Simulation summary

## rhombohedral Cu2AgAu7AlO2 in R3m
r2SCAN+rVV10 results
conventional cell volume (hexagonal axes, 39 atoms): 567.5 Å³

## rhombohedral LiScSn2O6 in R3
PBEsol results
cell volume V (hexagonal axes, Z = 3): 344.2 Å³
volume per atom: 11.47 Å³